Simulation summary

## trigonal La2O3(0001) on cubic Pt(100)
r2SCAN+rVV10 results
remark: this method missed its lab check
electronic contribution to the film's out-of-plane dielectric constant: 4.42